Calculated properties

According to r2SCAN+rVV10, the Ir (001)–MgF$_{2}$ (110) interface (remark: this method failed a lab check: a work of adhesion's change between two substrates) has an interface separation energy of 0.670 J/m^2, a work of adhesion (limited to the metal's work of cohesion) of 0.671 J/m^2 and an angle of contact of 144 °.
According to r2SCAN+rVV10, P63/mmc C(0001) on Pnma SnSe(100) (remark: this method failed a lab check: work of separation) has a work of separation per unit area of 0.334 J/m^2.
At the r2SCAN+rVV10 level, YSb (100) on a TiAl$_{3}$ (001) substrate shows a work of separation per unit area of 1.84 J/m^2, a smallest cross-interface atomic separation of 2.73 Å and a ΔΦ (YSb relative to TiAl$_{3}$) of -0.26 eV.
At the r2SCAN+rVV10 level, Li (110) on a Sb (0001) substrate, fit 2 shows a work of separation per unit area of 0.963 J/m^2, a smallest cross-interface atomic separation of 2.60 Å and a ΔΦ (Li relative to Sb) of -1.03 eV.
At the r2SCAN+rVV10 level, Be (0001) on a MgS (100) substrate (remark: this method failed a lab check: work of separation) shows a work of separation per unit area of 0.41 J/m^2.
At the r2SCAN+rVV10 level, Pa-3 PtP2(100) on Fd-3m Si(110), fit 2 shows a work of separation per unit area of 2.72 J/m^2, a smallest cross-interface atomic separation of 2.28 Å and an interface dipole (ID) of 0.421 eV.
At the r2SCAN+rVV10 level, the Cu (001)–OsB$_{2}$ (210) interface shows an interface separation energy of 3.08 J/m^2, a work of adhesion (limited to the metal's work of cohesion) of 3.08 J/m^2, an angle of contact of 58 ° and an equilibrium interfacial distance d$_{0}$ of 1.14 Å.
According to r2SCAN+rVV10, Sb(0001) on MoSi2(110) (molybdenum disilicide structure) has an interface separation energy of 1.34 J/m^2, an angle of contact of 0 ° and an equilibrium interfacial distance d$_{0}$ of 2.22 Å.
According to r2SCAN+rVV10, the Mo (110)–SnO2-ended BaSnO$_{3}$ (001) interface (remark: this method failed its lab check) has an interface separation energy of 2.55 J/m^2, a work of adhesion (limited to the metal's work of cohesion) of 2.55 J/m^2 and an angle of contact of 104 °.
According to r2SCAN+rVV10, Cd$_{2}$GeAs$_{4}$ (100) on a hexagonal ZnS (10$\bar{1}$0) [4H polytype] substrate has a work of separation per unit area of 0.999 J/m^2, a smallest cross-interface atomic separation of 2.44 Å and an interface dipole (ID) of -0.324 eV.
According to r2SCAN+rVV10, SrTl (110) on an InN (11$\bar{2}$0) substrate (remark: this method failed a lab check: work of separation) has a work of separation per unit area of 1.49 J/m^2.
At the r2SCAN+rVV10 level, WSi$_{2}$ (110) on a KDyS$_{2}$ (10$\bar{1}$4) substrate (remark: this method failed a lab check: work of separation) shows a work of separation per unit area of 1.04 J/m^2.
At the r2SCAN+rVV10 level, cubic GaN (110) on a MgSc$_{2}$S$_{4}$ (110) substrate shows a work of separation per unit area of 1.08 J/m^2, a smallest cross-interface atomic separation of 2.01 Å and an interface dipole (ID) of -0.0247 eV.
At the r2SCAN+rVV10 level, R-3c Ni3C(10-14) on P-3m1 Ni2In3(01-11) shows a work of separation per unit area of 3.18 J/m^2, a smallest cross-interface atomic separation of 2.31 Å and a ΔΦ (Ni$_{3}$C relative to Ni$_{2}$In$_{3}$) of 0.09 eV.
At the r2SCAN+rVV10 level, SrCN$_{2}$ (01$\bar{1}$2) on a ZnF$_{2}$ (100) substrate shows a work of separation per unit area of 0.78 J/m^2, a smallest cross-interface atomic separation of 2.02 Å and an interface dipole (ID) of -2.38 eV.
According to r2SCAN+rVV10, I4/mcm Ni2B(101) on I4/mcm CuAl2(101) has a work of separation per unit area of 3.90 J/m^2, a smallest cross-interface atomic separation of 2.13 Å and a ΔΦ (Ni$_{2}$B relative to CuAl$_{2}$) of 0.34 eV.
According to r2SCAN+rVV10, ZrAl$_{3}$ (101) on a RbErS$_{2}$ (10$\bar{1}$4) substrate (remark: this method failed a lab check: work of separation) has a work of separation per unit area of 1.02 J/m^2.
At the r2SCAN+rVV10 level, Fm-3m ScS(100) on Pm-3m TlCl(100) (remark: this method failed a lab check: work of separation) shows a work of separation per unit area of 0.36 J/m^2.
According to r2SCAN+rVV10, Ta$_{2}$C (10$\bar{1}$0) on a LaYO$_{3}$ (110) substrate (remark: this method failed a lab check: work of separation) has a work of separation per unit area of 2.50 J/m^2.
At the r2SCAN+rVV10 level, BaGeF$_{6}$ (11$\bar{2}$0) on a SrCuAs (0001) substrate shows a work of separation per unit area of 1.12 J/m^2, a smallest cross-interface atomic separation of 2.29 Å and an interface dipole (ID) of 0.903 eV.
At the r2SCAN+rVV10 level, bilayer IrTe2 (remark: this method failed a lab check: work of separation) shows a separation energy per unit area of 0.817 J/m^2.
According to r2SCAN+rVV10, Ag(111) on CaWO4(001) (scheelite structure) (remark: this method failed a lab check: a work of adhesion's change between two substrates) has an interface separation energy of 0.490 J/m^2, a work of adhesion (limited to the metal's work of cohesion) of 0.487 J/m^2 and an angle of contact of 127 °.
According to r2SCAN+rVV10, Pnma BeAl2O4(101) on Pna21 ZnSiN2(010) has a work of separation per unit area of 2.10 J/m^2, a smallest cross-interface atomic separation of 1.66 Å and an interface dipole (ID) of -0.941 eV.
At the r2SCAN+rVV10 level, Pm-3m NdZn(110) on P4/nmm SnO(001) (remark: this method failed a lab check: work of separation) shows a work of separation per unit area of 0.92 J/m^2.